| compound | symmetry | method | net magnetic moment [μB per formula unit] |
|---|---|---|---|
| intermetallic Ba2Ga | Pnma, orthorhombic | vdW-DF3-opt2 | 0.00 |